Computed values

Sc3Ni2Sn4 (C2/m) was studied in r2SCAN meta-GGA, where its DOS at the Fermi level equals 0.51 per eV per atom.
Within r2SCAN meta-GGA, NbRhP (Pnma) is found to have a DOS at the Fermi level of 0.59 per eV per atom.
Within r2SCAN meta-GGA, Mg4Ga3 (P-3) is found to have a DOS at the Fermi level of 0.28 per eV per atom.
Hf4V2In5 (P2/m) was studied in r2SCAN meta-GGA, where its DOS at the Fermi level equals 0.42 per eV per atom.
Within r2SCAN meta-GGA, LaWMoSi2C (Pmmm) is found to have a DOS at the Fermi level of 0.40 per eV per atom.
SrAg3In3 (Pmmn) was studied in r2SCAN meta-GGA, where its DOS at the Fermi level equals 0.32 per eV per atom.
Within r2SCAN meta-GGA, SrTl2 (P6_3/mmc) is found to have a DOS at the Fermi level of 0.18 per eV per atom.
Pd3Si (I-4) was studied in r2SCAN meta-GGA, where its DOS at the Fermi level equals 0.41 per eV per atom.
Within r2SCAN meta-GGA, Zr6Zn2In (Immm) is found to have a DOS at the Fermi level of 0.86 per eV per atom.
Within r2SCAN meta-GGA, Co2Rh2Ir3 (C2/m) is found to have a DOS at the Fermi level of 1.00 per eV per atom.
Within r2SCAN meta-GGA, Ta4Mo3Pt (Pmmm) is found to have a DOS at the Fermi level of 0.50 per eV per atom.
Pd2Cu6Ge (C2/m) was studied in r2SCAN meta-GGA, where its DOS at the Fermi level equals 0.30 per eV per atom.
Within r2SCAN meta-GGA, Zr12ZnAl3 (P4/mmm) is found to have a DOS at the Fermi level of 0.80 per eV per atom.
L12 PuPb3 was studied in r2SCAN meta-GGA, where its DOS at the Fermi level equals 1.18 per eV per atom.
Within r2SCAN meta-GGA, Tb2RuGe2 (C2/m) is found to have a DOS at the Fermi level of 0.55 per eV per atom.
Within r2SCAN meta-GGA, LaMg2InGe (I4mm) is found to have a DOS at the Fermi level of 0.42 per eV per atom.